Computed values

We ran r²SCAN0 on Bi$_{8}$CuAl$_{7}$B$_{16}$O$_{48}$ (space group P1) and found that its unit cell volume is 1057 Å³ and its number of atoms in the cell is 80.
We ran r²SCAN+rVV10 on FeMnPb$_{2}$O$_{6}$ (space group I4mm) and found that its unit cell volume is 235.0 Å³ and its number of formula units Z is 2.
We ran SevenNet-l3i5+D3(BJ) (machine-learned potential) on Zn$_{4}$CdS$_{5}$ (space group R3m) and found that its unit cell volume (hexagonal axes) is 616.7 Å³ and its number of atoms in the cell is 30.
We ran GGA-PBEsol on GaCu$_{2}$BaGe (space group I$\bar{4}$m2) and found that its unit cell volume (10 atoms) is 197.4 Å³.
When Bi$_{2}$CaS$_{4}$ (space group R$\bar{3}$m) is calculated with r²SCAN+rVV10, the unit cell volume (hexagonal axes) is 532.6 Å³ and the number of atoms in the cell is 21.
When Cd$_{5}$S$_{2}$Se$_{2}$Te (space group P1) is calculated with r²SCAN, the unit cell volume is 465.0 Å³ and the number of formula units Z is 2.
When MgSnF4 (space group C2/c) is calculated with r²SCAN+rVV10, the unit cell volume (Z = 4) is 305.0 Å³.
When SnNi$_{4}$La$_{2}$Sb$_{3}$ (space group P$\bar{4}$m2) is calculated with r²SCAN, the unit cell volume (10 atoms) is 201.4 Å³ and the volume per atom is 20.14 Å³.
We ran r²SCAN on shandite-type In$_{2}$Ni$_{3}$S$_{2}$ and found that its unit cell volume (hexagonal axes) is 337.5 Å³, its number of atoms in the cell is 21 and its volume per atom is 16.07 Å³.
We ran r²SCAN on Al$_{3}$InP$_{2}$As$_{2}$ (space group Cm) and found that its unit cell volume is 366.4 Å³, its number of atoms in the cell is 16 and its volume per atom is 22.90 Å³.
When AlB4N3As2 (space group R3m) is calculated with GGA-PBEsol, the unit cell volume (hexagonal axes, 30 atoms) is 297.7 Å³ and the volume per atom is 9.923 Å³.
When TiTl$_{2}$F$_{6}$ (space group P$\bar{3}$m1) is calculated with GGA-PBEsol, the unit cell volume (Z = 1) is 144.2 Å³.
When ZrSi$_{2}$N$_{4}$ (space group R$\bar{3}$m) is calculated with r²SCAN, the unit cell volume (hexagonal axes) is 236.9 Å³, the number of formula units Z is 3 and the volume per atom is 11.28 Å³.
When ScAgO$_{2}$ (space group P6$_{3}$/mmc) is calculated with r²SCAN+rVV10, the unit cell volume (Z = 2) is 109.1 Å³ and the volume per atom is 13.64 Å³.
When SnGeSTe (space group R3m) is calculated with WC, the unit cell volume (hexagonal axes) is 300.6 Å³ and the number of atoms in the cell is 12.
When Ga$_{3}$GdCaO$_{7}$ (space group Cmm2) is calculated with r²SCAN, the unit cell volume is 642.2 Å³ and the number of atoms in the cell is 48.
We ran GGA-PBE on PtHf (space group Pmma) and found that its unit cell volume (4 atoms) is 74.12 Å³.
We ran GGA-PBEsol on niobium tetratelluride (space group P4/mcc) and found that its unit cell volume (Z = 2) is 285.6 Å³.
When ScTi2NbB4 (space group Pmm2) is calculated with r²SCAN, the unit cell volume is 91.76 Å³, the number of atoms in the cell is 8 and the volume per atom is 11.47 Å³.
We ran DFT-LDA on TiNbN$_{2}$ (space group P4/mmm) and found that its unit cell volume is 39.06 Å³ and its number of atoms in the cell is 4.
When Sn$_{2}$Li (space group I4$_{1}$/amd) is calculated with r²SCAN, the unit cell volume is 564.2 Å³ and the number of atoms in the cell is 24.
When Al$_{2}$InMn (space group P4/nmm) is calculated with r²SCAN, the unit cell volume (72 atoms) is 1246 Å³.
When Sn$_{6}$SiO$_{8}$ (space group F$\bar{4}$3m) is calculated with r²SCANh, the unit cell volume (60 atoms) is 1108 Å³.
We ran vdW-DF2 on RuFePd$_{2}$Sr$_{2}$Ge$_{4}$ (space group C222) (remark: doubtful) and found that its unit cell volume is 430.4 Å³, its number of atoms in the cell is 20 and its volume per atom is 21.52 Å³.
When NbRuCo2 (space group P4/mmm) is calculated with PET-OMat-S (machine-learned potential), the unit cell volume (Z = 1) is 52.19 Å³.
We ran GGA-PBE on Ni$_{5}$Ti (space group P6/mmm) and found that its unit cell volume (6 atoms) is 73.92 Å³.
We ran HISS on Ba2NiPt2 (space group P-3m1) and found that its unit cell volume (5 atoms) is 160.0 Å³.
When GaNb$_{2}$Ti (space group P4/mmm) is calculated with r²SCAN-L, the unit cell volume is 67.32 Å³ and the number of atoms in the cell is 4.
When Sn$_{2}$Ti$_{2}$S$_{7}$Se (space group P3m1) is calculated with r²SCAN+D3(BJ), the unit cell volume is 258.5 Å³, the number of formula units Z is 1 and the volume per atom is 21.54 Å³.
We ran r²SCAN on MgCrGaO4 (space group Imma) (remark: not the ground state) and found that its unit cell volume (Z = 4) is 284.0 Å³ and its volume per atom is 10.14 Å³.
When MoNbGe$_{4}$ (space group C2/m) is calculated with r²SCAN, the unit cell volume is 187.7 Å³ and the number of atoms in the cell is 12.
When orthorhombic gallium ferrite is calculated with r²SCAN+U, the unit cell volume (40 atoms) is 418.4 Å³.